cubic diamond (C), complex of substitutional Sn and substitutional Be
functional: HSE06
remark: shallow levels aren't counted
highest stable charge state: 1 e
lower limit of the stable charge-state range: -2 e

ZB GaAs, complex of a Ga vacancy defect and a Zn-on-Ga substitution
functional: HSE06
remark: Zn_Ga–v_Ga(0) can rearrange into a lower defect; the host may rearrange around Zn_Ga–v_Ga(0); Zn_Ga–v_Ga can rearrange into a lower defect; shallow levels aren't counted
highest stable charge state: 0 e

hexagonal La<sub>2</sub>O<sub>3</sub>, complex of a native O interstitial and a Si-on-La substitution
functional: HSE06
remark: shallow levels aren't counted
highest stable charge state: 3 e

low quartz (SiO<sub>2</sub>), complex of a S-on-O substitution and a C-on-Si substitution
functional: HSE06
remark: C_Si–S_O can rearrange into a lower defect; the host may rearrange around C_Si–S_O(+2); shallow levels aren't counted
highest stable charge state: 2 e